Calculated properties

ZrTi2C2 (R-3m), (0001) surface, ending in Ti over C; r2SCAN meta-GGA; isotropic surface stress f (tensile positive) -1.0 N/m
(210) Ba$_{6}$In$_{2}$O surface (Fm-3m), outermost layer a half layer of Ba$_{2}$In$_{2}$, subsurface Ba; r2SCAN meta-GGA; isotropic surface stress f (tensile positive) 0.3 N/m